3R-moly disulfide (R3m) by r2SCAN+rVV10 -> magnetic moment 0.00 μB per formula unit
NbBe₂C₂ (P-3m1) by DFT (r2SCAN) -> magnetic moment 0.00 μB per formula unit
Sr4Y2Ni2O9 (Fmmm) by DFT (r2SCAN) -> magnetic moment 0.00 μB per formula unit
NaAg₂BiO₄ (P2/c) by DFT (r2SCAN) -> magnetic moment 0.00 μB per formula unit
YCo₂Ag (P4/mmm) by r2SCAN+SOC (remark: another spin order may be lower) -> magnetic moment 1.70 μB per formula unit
Ba₄Mg (C2/m) by r2SCAN+rVV10 (remark: the magnetic order is undecided) -> magnetic moment 0.42 μB per formula unit
Ba₃Cd₂As₄ (C2/m) by r2SCAN+rVV10 -> magnetic moment 0.00 μB per formula unit
Fe₂Ni (Cmcm) by DFT (PBEsol) -> magnetic moment 5.47 μB per formula unit
ZrP₂S₆ (P4₂/m) by HSE06+D3 -> magnetic moment 0.00 μB per formula unit
AgCu3Co2Sb2 (R3m) by DFT (PBEsol) -> magnetic moment 0.34 μB per formula unit
C15 ZrFe2 (Fd-3m) by BEEF-vdW -> magnetic moment 3.2 μB per formula unit
Mn3Pd2BiSb (Fd-3m) by DFT (PBE) -> magnetic moment 0.00 μB per formula unit